First-principles data

DFT-r2SCAN predicts that ordered Rb₀.₅Li₀.₅BH₄ (Cmc2₁) has a field gradient Vzz (Rb) of 0.46 ×10²¹ V/m², a field gradient's asymmetry (Rb) of 0.03, a quadrupole coupling size (Rb) of 1.48 MHz, a highest NQR line (Rb) of 0.739 MHz, a field gradient Vzz (Li) of 0.044 ×10²¹ V/m² and a field gradient's asymmetry (Li) of 0.96.
r2SCAN+rVV10 with HSE06 band edges gives an antimony-on-germanium substitution (Sb_Ge) in Ag₂CdGeTe₂Se₂ (C2) a unpaired electrons (charge +1) of 0.00 and a unpaired electrons (charge 0) of 1.
Meep, on r2SCAN+rVV10 predicts that TiSe₂ (Fd3̄m) has a wire-grid extinction ratio at 365 nm of 28.0 dB and a wire-grid transmittance at 365 nm of 66 %.
DFT-r2SCAN gives La3Sn7 on CdS(10-10) an interface energy of -0.81 J/m².
DFT-r2SCAN gives Ca₂CuO₃ (Immm) a density of states within about 0.2 eV of the Fermi level of 0.113 states/eV per atom.
DD-RSH-CAM gives interstitial zinc (Znᵢ) in Rb₂ZnH₄ (Pnma) a transition level above valence band (+2/+1) of 3.46 eV, a transition level below conduction band (+2/+1) of 3.42 eV, a transition level above valence band (+1/0) of 3.76 eV, a transition level below conduction band (+1/0) of 3.11 eV, a transition level above valence band (0/-1) of 5.75 eV and a transition level below conduction band (0/-1) of 1.13 eV.
DFT-r2SCAN predicts that SrCu₇O₁₂ (Im3̄) has a mean Bader basin volume (Sr) of 13.6 Å³, a mean Bader basin volume (Cu) of 7.8 Å³ and a mean Bader basin volume (O) of 10.3 Å³.
DFT-PBEsol gives ordered Ba₀.₂₅Sr₀.₇₅NiSi (I4mm) a lowest optical phonon at the zone centre (negative if imaginary) of 75.88 cm⁻¹.
DFT-r2SCAN gives LaBN2 (P-1) a nearest neighbours (B–N) of 1.44 Å and a nearest neighbours (La–N) of 2.40 Å.
r2SCAN+rVV10 predicts that TaNbSe4 (C2/m) has a states at Fermi level with spin-orbit coupling of 0.59 per eV per atom.
DFT-PBEsol predicts that PdTaF6 (Fm-3m) has a formation energy of -2.4 eV per atom.
DFT-r2SCAN predicts that a (1 1 0)-oriented surface of NaIn (Fd3̄m) (NaIn-terminated, with NaIn beneath) has a work function of 3.3 eV.
DFT-r2SCAN predicts that Mg₄Ag₄Zn₃ (I4/mmm) has a formation energy of -0.1 eV per atom.
DFT (LDA) predicts that Mn₂IrRu₂PtAl₂ (P4̄m2) has a calculated band gap of 0.0 eV.
DFT-r2SCAN gives Y₃CuGa₂Al₃ (P6̄2m) a quadrupole coupling size (Al) of 2.82 MHz and a highest NQR line (Al) of 0.793 MHz.
DFT-HSE06 gives Ti₃Co₂Ir₃ (P6̄2m) a lowest optical phonon at the zone centre (negative if imaginary) of 84.11 cm⁻¹.
DFT-r2SCAN gives Zr₂Si (P6̄2m) a mean Bader charge (Zr) of 1.03 e and a mean Bader charge (Si) of -2.07 e.
DFT-r2SCAN predicts that Sc₄Ru₂CuGa (R3̄m) has a nearest neighbours (Sc–Cu) of 2.75 Å, a nearest neighbours (Sc–Ru) of 2.78 Å and a nearest neighbours (Sc–Ga) of 2.82 Å.
DFT-HSE06 predicts that ordered Mg₁.₅Hg₀.₅MnSe₃ (P3m1) (remark: not the ground state; without LO-TO splitting) has a highest zone-center phonon of 317 cm⁻¹.
DFT-r2SCAN predicts that Hf₂Ti₅N₇ (R3̄m) has a density of states within about 0.4 eV of the Fermi level of 0.388 states/eV per atom.
DFT-r2SCAN predicts that ordered Hf₀.₅Zr₄.₅In (P4/mmm) has a mean Bader charge (Hf) of -0.28 e, a mean Bader charge (Zr) of 0.36 e and a mean Bader charge (In) of -1.49 e.
r2SCAN+SOC gives ordered Al₀.₂₅In₀.₂₅Ga₀.₅As₀.₇₅Sb₀.₂₅ (Amm2) (biaxially strained by +4.5% in the (001) plane) an energy relative to the unstrained cell of 28.77 meV/atom and a mean in-plane stress, positive in tension of 3.768 GPa.
DFT-r2SCAN gives YIrAs (I41md) a mean Bader charge (Y) of 1.84 e, a mean Bader charge (Ir) of -1.23 e and a mean Bader charge (As) of -0.61 e.
DFT-r2SCAN predicts that Ir3Ge7 (Im-3m) has a highest mode slope of 3.2 cm-1/GPa, a highest mode Gruneisen parameter of 1.86, a least Gruneisen parameter of modes from 50 cm-1 of 0.8 and a bulk modulus of 163 GPa.